First-principles data

| compound | space group | functional | result |
|---|---|---|---|
| Ag3ScLa2 | P4/mmm, #123 | r2SCAN | zz component of the La electric-field-gradient tensor in its principal axis system -9.19 ×10²¹ V/m²; EFG asymmetry parameter η at the La site 0.00; magnitude of CQ(La) 45.8 MHz; maximum lanthanum nuclear quadrupole resonance (NQR) frequency 9.81 MHz; zz component of the Sc electric-field-gradient tensor in its principal axis system 1.76 ×10²¹ V/m²; EFG asymmetry parameter η at the Sc site 0.00 |
| PuNi2Sr3O9 | P-3m1, #164 | HSE06 | calculated VBM–CBM gap 0.00 eV |